Computed values

With perturbation theory (r2SCAN), we obtain for chalcopyrite silver gallium ditelluride an electronic contribution to the dielectric constant as entered in AMSET of 9.9.

With perturbation theory (r2SCAN), we obtain for orthorhombic Mg₃BiSb₅ (I2₁2₁2₁, no. 24) (temperature: 900, bands: hse06, carriers: electrons, doping: 19) an electronic contribution to the dielectric constant as entered in AMSET of 14.9.

Calculations on Ga2SbP (I-42d) with perturbation theory (r2SCAN) yield an electronic contribution to the dielectric constant as entered in AMSET of 12.3.

With perturbation theory (r2SCAN), we obtain for tetragonal Ag₂AlBTe₄ (I4̄, no. 82) (temperature: 900, bands: hse06, carriers: electrons, doping: 19) an electronic contribution to the dielectric constant as entered in AMSET of 8.8.

With perturbation theory (r2SCAN), we obtain for hexagonal Li₃N (trilithium nitride) (P6₃/mmc, no. 194) an electronic contribution to the dielectric constant as entered in AMSET of 4.9.

With perturbation theory (r2SCAN), we obtain for rhombohedral Pt₄Ge₃SiTe₄ (R3, no. 146) (temperature: 300, bands: hse06, carriers: holes, doping: 19) an electronic contribution to the dielectric constant as entered in AMSET of 24.5.

With perturbation theory (r2SCAN), we obtain for cubic VCoSi (F4̄3m, no. 216) (temperature: 300, bands: hse06, carriers: holes, doping: 19) an electronic contribution to the dielectric constant as entered in AMSET of 24.4.

With perturbation theory (r2SCAN), we obtain for tetragonal AuAlSnTe₄ (I4̄, no. 82) (temperature: 600, bands: hse06, carriers: holes, doping: 19) an electronic contribution to the dielectric constant as entered in AMSET of 12.0.